DFT results

Compound, Space group, Case, experimental value, Theory, Result
BiPd₄Mg₂Sb, R-3m, -, -, r2SCAN, E_above_hull 53 meV atom⁻¹; cohesive energy 3.60 eV/atom; DOS at the Fermi level 0.32 per eV per atom; bare electronic specific heat coefficient γ 5.92 mJ/(mol K²); calculated density 9.42 g/cm³; DFT+SOC formation energy -0.492 eV/atom
MgGeN2, P3m1, -, -, PBEsol, lowest optical-branch frequency at the BZ center (negative for an imaginary mode) 153.9 cm^-1; average linear CTE at 300 K 5.196 ×10⁻⁶ K⁻¹; linear thermal expansion coefficient perpendicular to the c axis at 300 K 5.827 ×10⁻⁶ K⁻¹; linear expansion coefficient α∥c at 300 K 3.935 ×10⁻⁶ K⁻¹; mode-averaged Grüneisen parameter at T = 300 K 0.887; isobaric heat capacity at 300 K 70.68 J/(mol K)
Ag₂Au₂Ti₇Zr, I4mm, ε_biax = +2.25% in the (001) plane, -, PBEsol+DMFT, Sommerfeld parameter γ 13.43 mJ/(mol K²)
rock-salt BaSe, Fm-3m, -, "standard entropy 90.8 J/(mol K) (B1, 298.15 K)", r2SCAN+rVV10, vibrational contribution to the entropy at 50 K 15.2 J/(mol K); vibrational contribution to the entropy at 100 K 39.6 J/(mol K); vibrational contribution to the entropy at 200 K 71.0 J/(mol K); vibrational contribution to the entropy at 298 K 90.4 J/(mol K); vibrational contribution to the entropy at 600 K 124.8 J/(mol K); vibrational contribution to the entropy at 1000 K 150.2 J/(mol K)